Computed values

## rhombohedral Pb2Lu2ZnW2O12 (R-3)
hybrid DFT (HSE06) results
theoretical smallest direct gap: 3.697 eV

## rhombohedral BiSnSe (R3m)
hybrid DFT (HSE06) results
theoretical band gap with spin-orbit coupling: 0.00 eV